{"formula": "Sr6Ge", "sg": "P21/m", "xc": "DFT-r2SCAN", "conventional cell volume [Å³]": 2632, "number of formula units Z": 8, "volume per atom [Å³]": 47.00}
{"formula": "LaRhO3", "sg": "Pnma", "xc": "r2SCANh", "conventional cell volume (Z = 4) [Å³]": 248.4, "volume per atom [Å³]": 12.42}
{"formula": "Co1 Ni2 Si6", "sg": "#69", "xc": "GFN1-xTB (tight binding)", "conventional cell volume [Å³]": 518.6, "number of formula units Z": 4}
{"formula": "CsCl-type CsAu", "xc": "DFT-r2SCAN", "conventional cell volume (Z = 1) [Å³]": 78.14}
{"formula": "Cd5 S4 Se1", "sg": "#82", "xc": "DFT-PBEsol", "conventional cell volume [Å³]": 506.9, "number of formula units Z": 2}
{"formula": "hcp Rh", "sg": "#194", "xc": "MACE-MPA-0 (machine-learned potential)", "conventional cell volume [Å³]": 28.13, "number of atoms in the cell": 2}
{"formula": "Ca6ZrO8", "sg": "Fm-3m", "xc": "DFT-r2SCAN", "conventional cell volume [Å³]": 868.8, "number of atoms in the cell": 60}
{"formula": "Ca5La3Cu8O16", "sg": "P4/mmm", "xc": "DFT-r2SCAN", "conventional cell volume [Å³]": 397.8, "number of formula units Z": 1}
{"formula": "Y2Co3Ga5", "sg": "Ibam", "xc": "DFT-r2SCAN", "conventional cell volume (Z = 4) [Å³]": 650.8}
{"formula": "BiSeI", "sg": "Pnma", "xc": "DFT-PBE", "conventional cell volume (12 atoms) [Å³]": 451.8}
{"formula": "Zn3CdTe2Se2", "sg": "Cmm2", "xc": "Stillinger-Weber (force field)", "conventional cell volume (16 atoms) [Å³]": 429.0}
{"formula": "Ca2AsCl", "sg": "P4/mmm", "xc": "DFT-PBEsol", "conventional cell volume [Å³]": 99.20, "number of atoms in the cell": 4}
{"formula": "TlSe-type InGaSe2", "sg": "#140", "xc": "DFT (LDA)", "conventional cell volume (16 atoms) [Å³]": 377.1, "volume per atom [Å³]": 23.57}
{"formula": "Ba2 H4 Pt1", "sg": "#139", "xc": "B3PW91", "conventional cell volume [Å³]": 247.0, "number of atoms in the cell": 14}
{"formula": "Ir2 Mg1 O4", "sg": "#227", "xc": "DFT-r2SCAN", "conventional cell volume [Å³]": 654.6, "number of atoms in the cell": 56}
{"formula": "CsLa(SeO3)I2", "sg": "P21/m", "xc": "DFT-HSE06", "conventional cell volume (Z = 2) [Å³]": 527.8, "volume per atom [Å³]": 32.99}
{"formula": "As2 Mn1 Y6", "sg": "#189", "xc": "DFT-r2SCAN", "conventional cell volume [Å³]": 232.4, "number of atoms in the cell": 9}
{"formula": "Ca2 O4 Ti1", "sg": "#70", "xc": "DFT-r2SCAN", "conventional cell volume [Å³]": 803.6, "number of formula units Z": 8}
{"formula": "C1 Ca2 Ni6 Si1", "sg": "#166", "xc": "DFT-r2SCAN", "conventional cell volume (hexagonal axes) [Å³]": 408.0, "number of formula units Z": 3}
{"formula": "TaV2W3", "sg": "Amm2", "xc": "DFT (LDA)", "conventional cell volume [Å³]": 177.6, "number of formula units Z": 2}
{"formula": "Ba1 Mg1 O1 S1", "sg": "#63", "xc": "CHGNet 0.3.0 (machine-learned potential)", "conventional cell volume (Z = 4) [Å³]": 335.7}
{"formula": "B4 Mo1 Ti3", "sg": "#6", "xc": "DFT-r2SCAN", "conventional cell volume (Z = 1) [Å³]": 83.28, "volume per atom [Å³]": 10.41}
{"formula": "C1 Hf2 Ni1", "sg": "#63", "xc": "DFT-r2SCAN", "conventional cell volume (Z = 4) [Å³]": 230.1}
{"formula": "PdCoSi2", "sg": "P21", "xc": "DFT-r2SCAN", "conventional cell volume (8 atoms) [Å³]": 97.95}
{"formula": "MgAl2SiC3", "sg": "P63mc", "xc": "DFT-r2SCAN", "conventional cell volume [Å³]": 154.0, "number of atoms in the cell": 14, "volume per atom [Å³]": 11.00}
{"formula": "Au1 Pd2", "sg": "#71", "xc": "DFT-PBEsol", "conventional cell volume (6 atoms) [Å³]": 92.01}
{"formula": "In1 Nb1 Ni2", "sg": "#225", "xc": "DFT-HSE06", "conventional cell volume (16 atoms) [Å³]": 230.0}
{"formula": "Ir3 Mg2 Zn1", "sg": "#194", "xc": "DFT-r2SCAN", "conventional cell volume (Z = 2) [Å³]": 191.9}
{"formula": "Ni9 Si2 Ti1", "sg": "#123", "xc": "DFT-r2SCAN", "conventional cell volume (Z = 1) [Å³]": 128.6}
{"formula": "Na2YAgI6", "sg": "R3", "xc": "DFT-r2SCAN", "conventional cell volume (hexagonal axes) [Å³]": 1178, "number of formula units Z": 3}
{"formula": "tetradymite-type Sb2Te2Se", "xc": "r2SCAN+rVV10", "conventional cell volume (hexagonal axes, 15 atoms) [Å³]": 468.0}
{"formula": "Al1 Cu1 V1", "sg": "#107", "xc": "DFT-PBEsol", "conventional cell volume (6 atoms) [Å³]": 78.06}